Computed values

Meep, on PBEsol gives Ca3Au2Bi2 (space group Cmmm, no. 65) (gap: HSE06, wavelength: 248, period: 100, width: 30, height: 150) a wire-grid polarisation extinction ratio for 248 nm light of 18.8 dB and a transmission of the wire grid at 248 nm of 43 %.

Meep, on r2SCAN predicts that ScFeCo2 (space group R-3m, no. 166) has a wire-grid polarisation extinction ratio for 248 nm light of 23.6 dB and a transmission of the wire grid at 248 nm of 47 %.

Meep, on r2SCAN+rVV10 predicts that antiperovskite Ba3SnO has a wire-grid polarisation extinction ratio for 248 nm light of 17.5 dB and a transmission of the wire grid at 248 nm of 42 %.

Meep, on r2SCAN+U with the gap of HSE06 predicts that V3MoO6 (space group R3, no. 146) has a wire-grid polarisation extinction ratio for 248 nm light of 17.3 dB and a transmission of the wire grid at 248 nm of 57 %.